ordered InAs0.5Sb0.5 (space group P-4m2)
functional: DFT (PBEsol)
cell volume V: 125.2 Å³
number of atoms in the cell: 4

Hf2V2C3 (space group I4/mmm)
functional: DFT (PBEsol)
cell volume V: 166.2 Å³
number of formula units Z: 2
volume per atom: 11.87 Å³

Zr11N16 (space group P-4)
functional: r2SCAN meta-GGA
cell volume V: 310.8 Å³
number of formula units Z: 1
volume per atom: 11.51 Å³

Zr2InN MAX phase
functional: PET-MAD-S 1.6 (machine-learned potential)
cell volume V (8 atoms): 140.5 Å³

Ag4Zn15Al (space group P4/mmm)
functional: r2SCAN meta-GGA
cell volume V: 296.6 Å³
number of formula units Z: 1
volume per atom: 14.83 Å³

LiBaMgInTe3 (space group R3m)
functional: r2SCAN+rVV10
cell volume V (hexagonal axes): 711.9 Å³
number of formula units Z: 3

Au3InBi2 (space group I4/mmm)
functional: r2SCAN meta-GGA
cell volume V (Z = 2): 298.1 Å³

rock salt tin telluride
functional: r2SCAN meta-GGA
cell volume V (Z = 4): 259.4 Å³

CoRuF6 (space group P312)
functional: MACE-MPA-0 (machine-learned potential)
cell volume V: 102.8 Å³
number of atoms in the cell: 8
volume per atom: 12.85 Å³

rock salt gallium telluride (space group Fm-3m)
functional: DFT (PBEsol)
cell volume V (Z = 4): 195.6 Å³

Ga2AlNAs2 (space group I-4m2)
functional: r2SCAN meta-GGA
cell volume V: 221.3 Å³
number of formula units Z: 2

YTi4N5 (space group C2/m)
functional: r2SCAN meta-GGA
cell volume V: 209.2 Å³
number of atoms in the cell: 20

LaPtH5 (space group Amm2)
functional: r2SCAN meta-GGA
cell volume V (Z = 2): 149.1 Å³

BOF (boron oxyfluoride) (space group P3m1)
functional: r2SCAN+rVV10
cell volume V: 23.79 Å³
number of atoms in the cell: 3

HfRhPtSi (space group I-4m2)
functional: r2SCAN meta-GGA
cell volume V: 122.8 Å³
number of atoms in the cell: 8
volume per atom: 15.36 Å³

YTlSnI6 (space group P312)
functional: PET-OMat-S (machine-learned potential)
cell volume V: 430.6 Å³
number of atoms in the cell: 9

Sc4FeAl3 (space group P4/mmm)
functional: OFR2
cell volume V (Z = 1): 143.0 Å³
volume per atom: 17.87 Å³

ScAlPAs (space group Cm)
functional: SCAN+rVV10
cell volume V (Z = 4): 330.2 Å³

Ta3Cr3Ga5 (space group P6_3/mmc)
functional: DFT (PBE)
cell volume V: 352.7 Å³
number of formula units Z: 2

Ca4MnFeN4 (space group Cm)
functional: SOGGA
remark: not the ground state
cell volume V: 295.3 Å³
number of atoms in the cell: 20
volume per atom: 14.77 Å³

ordered W0.5Mo0.5Se2 (space group C2/m)
functional: CHGNet 0.3.0+D3(BJ) (machine-learned potential)
cell volume V: 477.5 Å³
number of atoms in the cell: 24

Sb3ScSe2S2Te2 (space group Cm)
functional: rVV10
cell volume V: 562.9 Å³
number of atoms in the cell: 20
volume per atom: 28.15 Å³

ScB4P5 (space group I-4)
functional: r2SCAN meta-GGA
cell volume V (Z = 2): 276.7 Å³

YGa2 (space group P6/mmm)
functional: BEEF-vdW
cell volume V (Z = 1): 63.87 Å³